DFT results

CaMg2Bi2 (P-3m1) was studied in DFT (PBE), where its CBM effective mass equals 0.04 m_e. CoBrCl (Pmm2) was studied in r²SCAN+rVV10, where its largest site-resolved magnetic moment equals 2.43 Bohr magnetons, its magnetisation μ_0M equals 0.00 T and its min(E_non-FM) − E_FM equals -46.8 meV per magnetic atom.